Calculated properties

r2SCAN predicts that trigonal CsCoFeO₄ in #149 has a magnetization μ_0M (r2SCAN) of 0.00 T. r2SCAN predicts that rhombohedral AuCrS₂ in #166 has a magnetization μ_0M (r2SCAN) of 0.00 T. r2SCAN predicts that orthorhombic RbFeCl₄ in #62 has a magnetization μ_0M (r2SCAN) of 0.00 T.